Calculated properties

formula  space group  functional  result
In3Zn7Au15Mg3  R3  r²SCAN  formation energy -0.26 eV atom⁻¹
Cu2CdGeTe4  I-42m  r²SCAN+rVV10  Cu RMS displacement per axis at 298 K 0.135 angstrom; Cd RMS displacement per axis at 298 K 0.136 angstrom; Ge RMS displacement per axis at 298 K 0.104 angstrom; Te RMS displacement per axis at 298 K 0.110 angstrom
SnIn2LiSr  I4mm  r²SCAN  volume 26.6 Å^3/atom
PdZnLa2O6  P21/c  r²SCAN  calculated energy band gap 1.69 eV